formula & space group & system & method & remark & result \\
\hline
AgCuN$_{2}$ & C2/m & - & PBEsol+DMFT & - & coefficient of the T-linear term in the electronic heat capacity 5.420 mJ/(mol K²) \\
Ti6Ni2N & C2/m & (100) surface, 5.0 Å film & PBEsol+DMFT & - & coefficient of the T-linear term in the electronic heat capacity 50.193 mJ/(mol K²) \\
Sr$_{2}$MnAu$_{3}$Sb$_{4}$ & P$\bar{4}$m2 & - & r2SCAN+rVV10 & - & E above hull 91 meV atom⁻¹; cohesive energy 3.58 eV atom⁻¹; total density of states (TDOS) at E$_{F}$ 0.15 per eV per atom; band-structure Sommerfeld coefficient γ$_{band}$ 3.5 mJ/(mol K²); crystallographic density D$_{x}$ 8.56 g/cm^3; ΔE$_{f}$ with SOC -0.582 eV atom⁻¹ \\
NiSi$_{2}$P$_{3}$ & Imm2 & - & PBEsol+DMFT & - & coefficient of the T-linear term in the electronic heat capacity 3.864 mJ/(mol K²) \\
YO(OH) & P21/m & - & r²SCAN & - & phonon entropy at 50 K 2.8 J/(mol K); phonon entropy at 100 K 13.6 J/(mol K); phonon entropy at 200 K 42.0 J/(mol K); phonon entropy at 298 K 67.6 J/(mol K); phonon entropy at 600 K 122.4 J/(mol K); phonon entropy at 1000 K 167.2 J/(mol K) \\
K$_{2}$NbI$_{8}$ & C2/m & - & r2SCAN+rVV10 & - & E above hull 111 meV atom⁻¹; cohesive energy 2.64 eV atom⁻¹; total density of states (TDOS) at E$_{F}$ 0.19 per eV per atom; band-structure Sommerfeld coefficient γ$_{band}$ 4.8 mJ/(mol K²); crystallographic density D$_{x}$ 3.83 g/cm^3 \\
YMg$_{7}$ & Fm$\bar{3}$m & - & r²SCAN & - & E above hull 78 meV atom⁻¹; cohesive energy 1.99 eV atom⁻¹; total density of states (TDOS) at E$_{F}$ 0.50 per eV per atom; band-structure Sommerfeld coefficient γ$_{band}$ 9.44 mJ/(mol K²); crystallographic density D$_{x}$ 2.19 g/cm^3 \\
LaFeCN & P4/nmm & under an applied pressure of 10 GPa & PBEsol+DMFT & - & coefficient of the T-linear term in the electronic heat capacity 4.368 mJ/(mol K²) \\
VTe$_{2}$ & P6$_{3}$mc & - & PBEsol+DMFT & - & coefficient of the T-linear term in the electronic heat capacity 15.549 mJ/(mol K²) \\
Y$_{5}$C & R$\bar{3}$m & - & r²SCAN & - & E above hull 31 meV atom⁻¹; cohesive energy 4.88 eV atom⁻¹; total density of states (TDOS) at E$_{F}$ 0.81 per eV per atom; band-structure Sommerfeld coefficient γ$_{band}$ 11.52 mJ/(mol K²); crystallographic density D$_{x}$ 4.43 g/cm^3 \\
WAl$_{2}$As$_{4}$ & P2$_{1}$ & - & PET-MAD, harmonic, at constant volume, on a structure that the potential relaxed and DFT didn't & - & lattice specific heat C$_{v}$ at 298 K (harmonic phonons, ML potential) 158.2 J/(mol K) \\
Zr2Si & I4/mcm & - & a learned potential, harmonic, at constant volume, without any electrons' part, on a structure that the potential relaxed and DFT didn't & - & lattice specific heat C$_{v}$ at 298 K (harmonic phonons, ML potential) 68.1 J/(mol K) \\
YCo$_{2}$Ge$_{2}$ & I4/mmm & - & PBEsol+DMFT & - & coefficient of the T-linear term in the electronic heat capacity 9.650 mJ/(mol K²) \\
D019 Fe$_{3}$Ga & P6$_{3}$/mmc & under biaxial strain of +3% in the (0001) plane, other dimensions fixed & PBEsol+DMFT & - & coefficient of the T-linear term in the electronic heat capacity 106.04 mJ/(mol K²) \\
CaIn$_{3}$Ga & C2/m & - & r²SCAN & - & E above hull 85 meV atom⁻¹; cohesive energy 2.71 eV atom⁻¹; total density of states (TDOS) at E$_{F}$ 0.38 per eV per atom; band-structure Sommerfeld coefficient γ$_{band}$ 4.45 mJ/(mol K²); crystallographic density D$_{x}$ 6.02 g/cm^3 \\
HfTi$_{2}$Au$_{9}$ & P$\bar{3}$m1 & - & PBEsol+DMFT & - & coefficient of the T-linear term in the electronic heat capacity 87.70 mJ/(mol K²) \\
MnSeS & R3m & - & r2SCAN+rVV10 & - & phonon entropy at 50 K 7.2 J/(mol K); phonon entropy at 100 K 25.2 J/(mol K); phonon entropy at 200 K 60.6 J/(mol K); phonon entropy at 298 K 86.4 J/(mol K); phonon entropy at 600 K 136.2 J/(mol K); phonon entropy at 1000 K 174.0 J/(mol K) \\
non-crystalline Fe$_{57}$Co$_{21}$Ta$_{12}$Cr$_{10}$ (at.%) & - & - & r²SCAN & a learned potential made the glass & vibrational entropy at room temperature 3.73 k_B per atom; energy of zero-point motion 34.7 meV atom⁻¹ \\
Ti2Mn2Ir2ZnAl & P-4m2 & - & r²SCAN & - & E above hull 27 meV atom⁻¹; cohesive energy 5.02 eV atom⁻¹; total density of states (TDOS) at E$_{F}$ 0.68 per eV per atom; band-structure Sommerfeld coefficient γ$_{band}$ 12.80 mJ/(mol K²); crystallographic density D$_{x}$ 9.88 g/cm^3; ΔE$_{f}$ with SOC -0.622 eV atom⁻¹ \\
YPtGa4 & Cmcm & - & r²SCAN & - & E above hull 17 meV atom⁻¹; cohesive energy 4.23 eV atom⁻¹; total density of states (TDOS) at E$_{F}$ 0.26 per eV per atom; band-structure Sommerfeld coefficient γ$_{band}$ 3.72 mJ/(mol K²); crystallographic density D$_{x}$ 8.60 g/cm^3; ΔE$_{f}$ with SOC -0.697 eV atom⁻¹ \\
CaBi2RuO8 & P2/m & - & r²SCAN & - & E above hull 94 meV atom⁻¹; cohesive energy 4.35 eV atom⁻¹; total density of states (TDOS) at E$_{F}$ 0.03 per eV per atom; band-structure Sommerfeld coefficient γ$_{band}$ 0.8 mJ/(mol K²); crystallographic density D$_{x}$ 7.09 g/cm^3; ΔE$_{f}$ with SOC -1.297 eV atom⁻¹ \\
V$_{2}$PtC & P6$_{3}$/mmc & - & r²SCAN & - & E above hull 21 meV atom⁻¹; cohesive energy 6.30 eV atom⁻¹; total density of states (TDOS) at E$_{F}$ 0.56 per eV per atom; band-structure Sommerfeld coefficient γ$_{band}$ 5.32 mJ/(mol K²); crystallographic density D$_{x}$ 10.96 g/cm^3; ΔE$_{f}$ with SOC -0.637 eV atom⁻¹ \\
Mg$_{11}$Co$_{2}$ & I$\bar{4}$3m & - & r²SCAN & - & E above hull 90 meV atom⁻¹; cohesive energy 2.08 eV atom⁻¹; total density of states (TDOS) at E$_{F}$ 0.32 per eV per atom; band-structure Sommerfeld coefficient γ$_{band}$ 9.8 mJ/(mol K²); crystallographic density D$_{x}$ 2.50 g/cm^3 \\
Rh$_{5}$Pt$_{12}$Ag & C2/m & - & r²SCAN & - & E above hull 31 meV atom⁻¹; cohesive energy 5.46 eV atom⁻¹; total density of states (TDOS) at E$_{F}$ 1.20 per eV per atom; band-structure Sommerfeld coefficient γ$_{band}$ 50.8 mJ/(mol K²); crystallographic density D$_{x}$ 18.18 g/cm^3; ΔE$_{f}$ with SOC -0.004 eV atom⁻¹ \\